Calculated properties

Calculations on the thortveitite-type In2Si2O7(001) surface (terminated by half a plane of In over 2 O, from the bulk band edges) with r²SCAN yield a surface electron affinity of 4.51 eV.
With HSEsol, we obtain for Ga6P3Sb2As (space group Cm, #8) a volume of 22.8 Å³/atom.
With r²SCAN, we obtain for ZnSb2O6 (space group P42/mnm) a bulk modulus of 197 GPa.
With r²SCAN, we obtain for Cr3Te2S2 (space group C2/m, #12) an electrons per atom (filled shells, S 3p) of 4.7 and a band centre from the Fermi level (filled shells, S 3p) of -4.18 eV.